Calculated properties

[r²SCAN+rVV10] triclinic C₉H₂₃N₃Si (P-1): average electron effective mass = 1.10 m_0
[HSE] CaZn5S4Se2 (P3m1): average electron effective mass = 0.21 m_0
[r²SCAN] K2Li(SCN)3 (Pna21): average electron effective mass = 3.90 m_0
[r²SCAN] Ho(OH)3 (P63/m): average electron effective mass = 0.59 m_0
[SG4] monoclinic ordered ZnSe₀.₂₅Te₀.₅S₀.₂₅ (Cm), +0.8% uniaxial strain along [001]: average electron effective mass = 0.11 m_0
[HLE16] MgZn4Te5 (I-4): average electron effective mass = 0.18 m_0
[r²SCAN+U+rVV10] monoclinic K₂MnI₂Br₂ (C2/m): average electron effective mass = 1.70 m_0
[r²SCAN] Na2HI (P4/nmm): average electron effective mass = 0.51 m_0
[r²SCAN+rVV10] cubic Na₆SrCl₈ (Fm-3m): average electron effective mass = 0.42 m_0
[r²SCAN+rVV10] aurivilliusite (Hg₂OI): average electron effective mass = 0.62 m_0
[GGA-PBEsol] Ag3PSe4 (Pmn21), +0.8% biaxial strain in the (100) plane: average electron effective mass = 0.13 m_0
[GGA-PBEsol] KC2S2 (I4/mmm): average electron effective mass = 1.54 m_0
[r²SCAN+rVV10] triclinic C₁₂H₁₄Cl₂N₂O₈ (P-1): average electron effective mass = 2.10 m_0
[r²SCAN+rVV10] C12H12FeN10O2 (P21/c): average electron effective mass = 5.50 m_0
[r²SCAN+rVV10] NaSnBr3 (Cmc21): average electron effective mass = 0.70 m_0
[r²SCAN] monoclinic Sc₂SSe₂ (C2/m) (remark: doubtful): average electron effective mass = 0.44 m_0